Calculated properties

Within r2SCAN+U+rVV10, Ba2VI6 [P2_1/c] is found to have a ΔE_hull of 7 meV per atom, a density of 5.10 g/cm^3 and a formation energy per atom including spin-orbit coupling of -1.630 eV atom⁻¹.

Rb3NaAg2H6 [P-3m1] was studied in r2SCAN meta-GGA, where its ΔE_hull equals 25 meV per atom, its E_coh per atom equals 2.07 eV atom⁻¹ and its density equals 3.27 g/cm^3.

Within r2SCAN meta-GGA, Ag2Nb4O11 [R-3c] is found to have a ΔE_hull of 8 meV per atom, an E_coh per atom of 6.10 eV atom⁻¹ and a density of 6.15 g/cm^3.

C10H10F6N2Ti [Ibam] was studied in r2SCAN+rVV10, where its ΔE_hull equals 176 meV per atom, its E_coh per atom equals 5.07 eV atom⁻¹ and its density equals 2.00 g/cm^3.

Within r2SCAN+U, MgTaV2O6 [P1] is found to have a ΔE_hull of 32 meV per atom, a density of 6.21 g/cm^3 and a formation energy per atom including spin-orbit coupling of -2.805 eV atom⁻¹.

C12H10N4O6 [C2/c] was studied in r2SCAN+rVV10, where its ΔE_hull equals 538 meV per atom, its E_coh per atom equals 4.82 eV atom⁻¹ and its density equals 1.64 g/cm^3.

SrGeS2 [C2/m] was studied in r2SCAN+rVV10, where its ΔE_hull equals 100 meV per atom, its E_coh per atom equals 4.39 eV atom⁻¹ and its density equals 3.28 g/cm^3.

Within r2SCAN meta-GGA, Sr11(CN2)2N6 [P42/mnm] is found to have a ΔE_hull of 0.0 meV per atom, an E_coh per atom of 4.41 eV atom⁻¹ and a density of 4.10 g/cm^3.